DFT results

When Bi1 Pd2 Zn1 (P4/mmm) is calculated with r²SCAN, the PDOS(E_F) of palladium 4d orbitals per eV per atom of Pd is 0.22, the PDOS(E_F) of zinc 3d orbitals per eV per atom of Zn is 0.009, the PDOS(E_F) of bismuth 6s orbitals per eV per atom of Bi is 0.046 and the PDOS(E_F) of bismuth 6p orbitals per eV per atom of Bi is 0.49.

When Hf1 Nb2 Te2 (I4/mmm) is calculated with r2SCAN+rVV10, the PDOS(E_F) of hafnium 5d orbitals per eV per atom of Hf is 0.47, the PDOS(E_F) of niobium 4d orbitals per eV per atom of Nb is 1.00, the PDOS(E_F) of tellurium 5s orbitals per eV per atom of Te is 0.026 and the PDOS(E_F) of tellurium 5p orbitals per eV per atom of Te is 0.16.